| Compound | Space group | System | Method | Result |
|---|---|---|---|---|
| C10H8Br4CdN2 | P21/c | (010) surface plane, terminated by H over Br, C (out of CN), half a layer of C, H, half a layer of C, half a layer of C, H, half a layer of C, N (out of CN), H and Br | r²SCAN+rVV10 | surface LUMO depth below the bulk conduction band minimum 0.45 eV; isotropic surface stress f (tensile positive) 0.0 N/m |
| chalcopyrite zinc tin antimonide (110) covered by cubic gallium antimonide (110) | - | - | r²SCAN+rVV10 with HSE06 band edges | valence band step from ZnSnSb2 to GaSb -0.0591 eV; conduction band step from ZnSnSb2 to GaSb 0.193 eV |
| PtLa3 | Cmcm | - | DFT (r2SCAN) | DOS(EF) (with SOC) 1.30 per eV per atom; E_coh with spin-orbit coupling 4.83 eV/atom |
| Ba3GeI2 | Fddd | - | r²SCAN+rVV10 | number of electrons in occupied 5p states per I atom 5.7; DOS-weighted average of E − E_VBM over occupied I 5p states -4.66 eV |